Calculated properties

HSE06 hybrid DFT gives C$_{16}$H$_{28}$N$_{10}$O$_{10}$Zn (P-1, No. 2) a theoretical energy gap of 5.01 eV.

r2SCAN meta-GGA predicts that In$_{4}$PdNiBa$_{2}$ (Amm2, No. 38) has an average QTAIM atomic volume of Ba of 28.8 Å3, an average QTAIM atomic volume of Ni of 19.1 Å3, an average QTAIM atomic volume of Pd of 24.4 Å3 and an average QTAIM atomic volume of In of 28.2 Å3.

SCAN+rVV10 predicts that Sr2LiCuP2 (Pmm2) (remark: doubtful: it includes the strain energy of another functional's geometry) has a ΔE$_{f}$ of -0.99 eV per atom.

GW (G0W0 from r2SCAN) gives InScO$_{3}$ (R-3, No. 148) a theoretical minimum direct energy gap of 5.166 eV.

r2SCAN with HSE06 band edges predicts that Mg$_{\mathrm{Ga}}$ in GaI$_{3}$O$_{9}$ (P6$_{3}$, No. 173) has a number of unpaired electrons (q = +1) of 0.00, a number of unpaired electrons (q = 0) of 1 and a number of unpaired electrons (q = -1) of 0.00.

r2SCAN+U predicts that Mn$_{2}$S$_{3}$O$_{12}$ (P2$_{1}$/c, No. 14) has an average QTAIM atomic volume of Mn of 8.0 Å3, an average QTAIM atomic volume of S of 3.4 Å3 and an average QTAIM atomic volume of O of 14.9 Å3.

DFT-LDA predicts that Hf$_{2}$MgO$_{5}$ (Cmcm, No. 63) has a theoretical energy gap of 4.73 eV.

r2SCAN meta-GGA gives AlIr$_{2}$TiY (I-4m2, No. 119) an absorption cross section per unit volume of a small sphere in water from 400 to 700 nm of 13 μm²/μm³ and an absorption cross section per unit volume of a small sphere in water from 700 to 1350 nm of 6.3 μm²/μm³.

DFT-LDA gives NiZnP (P4/nmm, No. 129) a N(E) within ~0.2 eV of E$_{F}$ of 0.412 states/eV per atom.

HSE06+BSE gives Ca2AsPS6 (R3) (+1% biaxial strain in the (0001) plane) a binding energy E$_{bind}$ of the lowest momentum-direct exciton of 0.776 eV and a refractive index n at 589 nm with electron-hole interaction of 2.358.

r2SCAN meta-GGA predicts that AuLaS$_{2}$(0 1 0) (C2/m, No. 12) (d$_{slab}$ = 9.2 Å) has a mean nearest-neighbor separation of 2.419 angstrom, a geometric slab thickness excluding atomic radii of 7.047 angstrom and a minimum nearest-neighbour distance of 2.283 angstrom.

r2SCAN meta-GGA gives Al$_{6}$Au$_{5}$Y$_{3}$ (Pmmn, No. 59) a ρλ figure of merit along the worst transport axis of 87.7 ×10⁻¹⁶ Ω m².

r2SCAN+rVV10 gives Pnma Ni$_{2}$Si(100) on P6$_{1}$ In$_{2}$Se$_{3}$(10-10) a d$_{min}$ (film–substrate) of 2.29 angstrom and an interface dipole Δ of -0.518 eV.

r2SCAN meta-GGA predicts that MgAg$_{2}$F$_{4}$ (Cmmm, No. 65) has a static k value of 6.4.

r2SCAN+rVV10 predicts that rock salt RbH (Fm-3m, No. 225) has a first moment of the normalized rubidium partial phonon density of states of 64 cm-1 and a first moment of the normalized hydrogen partial phonon density of states of 580 cm-1.

r2SCAN meta-GGA gives CoNb$_{2}$B$_{2}$ (Cmmm, No. 65) a ρλ figure of merit along the worst transport axis of 19.7 ×10⁻¹⁶ Ω m².

r2SCAN meta-GGA gives the 119Sn Mössbauer effect in Sn$_{4}$Zn$_{3}$PdSr$_{2}$ (P-4m2, No. 115) an average isomer shift relative to CaSnO$_{3}$ or SnO$_{2}$ of 2.04 mm/s.

DFT (PBEsol) predicts that Al$_{2}$Zn$_{3}$Te$_{6}$ (R3, No. 146) has a lowest optical phonon frequency at Γ (imaginary shown as negative) of 41.03 cm-1, an ε$_{∞}$ (isotropic average) of 8.584, a n$_{avg}$ (long-wavelength limit, mean over directions) of 2.930 and a double refraction (n$_{e}$ − n$_{o}$) of 0.045.

HSE06 hybrid DFT gives positive charge carriers (holes) in Er$_{2}$O$_{2}$Se (P-3m1, No. 164) a thermoelectric power at 900 K and a carrier density of 1e+18 cm⁻³ of 696 uV/K, a thermoelectric power at 900 K and a carrier density of 1e+19 cm⁻³ of 498 uV/K, a thermoelectric power at 900 K and a carrier density of 1e+20 cm⁻³ of 300 uV/K and a thermoelectric power at 900 K and a carrier density of 1e+21 cm⁻³ of 114 uV/K.

r2SCAN meta-GGA gives B$_{2}$AsP (I-42d, No. 122) (remark: signs depend on the cell's orientation) a d14 coefficient for second-harmonic generation of 12.6 pm/V.

r2SCAN meta-GGA gives hexagonal VSi$_{2}$ a 3d-projected local density of states at the Fermi level per eV per vanadium atom of 1.29 and a 3p-projected local density of states at the Fermi level per eV per silicon atom of 0.091.

r2SCAN meta-GGA predicts that Zn$_{2}$PdSr$_{2}$ (Amm2, No. 38) has a ρλ figure of merit along the worst transport axis of 19.0 ×10⁻¹⁶ Ω m².

PET-OMAD-S (machine-learned potential) gives Cs3O4F (I4/mmm) a mean atomic volume of 23.2 Å³/atom.

r2SCAN meta-GGA gives the (111) surface of LiMgAuSn (F-43m) (ending in Li over Sn and, on the other side, ending in Mg over Au) a mean surface energy γ of 0.55 J/m² and a tensile surface stress averaged over both faces and all in-plane directions of 2.6 N/m.